We ran r²SCAN on AlCu3La3 (Cmcm) and found that its bare Drude plasma energy is 2.53 eV, its lowest principal unscreened plasma frequency is 2.24 eV, its lowest plasmon energy is 12.05 eV, its localised surface plasmon Q factor (−ε1/ε2) for 633 nm light is 0.48, its αs (opaque sample) is 35 % and its visible transmittance T_vis at a film thickness of 10 nm is 27 %.
When Zn12Dy (I4/mmm) is calculated with r²SCAN, the bare Drude plasma energy is 5.91 eV, the lowest principal unscreened plasma frequency is 5.13 eV, the lowest plasmon energy is 12.38 eV, the αs (opaque sample) is 32 %, the visible transmittance T_vis at a film thickness of 10 nm is 10 % and the width of the photon-energy range with hyperbolic dispersion is 0.00 eV.
We ran r2SCAN+rVV10 on La4AsPTe2 (P2/m) and found that its bare Drude plasma energy is 3.44 eV, its lowest principal unscreened plasma frequency is 2.90 eV, its lowest plasmon energy is 1.41 eV, its width of the transparency window above the plasmon is 0.43 eV, its αs (opaque sample) is 64 % and its visible transmittance T_vis at a film thickness of 10 nm is 62 %.
When Ba2Pt4ZnGe3 (P-4m2) is calculated with r²SCAN, the bare Drude plasma energy is 4.25 eV, the lowest principal unscreened plasma frequency is 3.35 eV, the lowest plasmon energy is 12.51 eV, the localised surface plasmon Q factor (−ε1/ε2) for 633 nm light is 0.23, the αs (opaque sample) is 41 % and the visible transmittance T_vis at a film thickness of 10 nm is 32 %.